Calculated properties

[HSE06] o-hafnium dioxide (#29), Sr–Y complex (Sr_Hf–Y_Hf): metastable (-/2-) thermodynamic transition level above the valence band edge = 1.60 eV, metastable (-/2-) thermodynamic transition level below the conduction band edge = 4.49 eV, metastable (2-/3-) thermodynamic transition level above the valence band edge = 1.27 eV, metastable (2-/3-) thermodynamic transition level below the conduction band edge = 4.82 eV
[r²SCAN] (001) monoclinic Cu₂HfSSe₂ surface (#12), 6.6 Å thick layer: surface energy per unit area = 0.40 J/m^2